Computed values

Formula	Space group	Method	Lightness (L*)	a* value	CIELAB b*	CIELAB chroma
tetragonal Pd2 Si2 U1	I4/mmm	DFT-r2SCAN	75	5	4	6
BaPdSb	I4<sub>1</sub>md	r2SCAN+rVV10	70	-3	16	16
Ca<sub>2</sub>AgSn	P4/mmm	DFT-r2SCAN	76	3	2	4
In<sub>7</sub>Ga<sub>2</sub>	P-31m	DFT-r2SCAN	93	-4	-1	5
CuNb<sub>2</sub>Te<sub>4</sub>	C2/m	DFT-r2SCAN	72	-2	-3	4
YNiIr<sub>2</sub>Al<sub>4</sub>	R-3m	DFT-r2SCAN	77	-4	7	8
SrAgSi	I-4m2	DFT-r2SCAN	78	-8	14	16
SrZrPt2Ga2	P-3m1	DFT-r2SCAN	72	-3	-7	7